We ran r2SCAN on ordered ZnTe0.25Se0.75 in P-43m and found that its Frohlich parameter (hole) is 0.74 and its electron Fröhlich coupling constant is 0.35.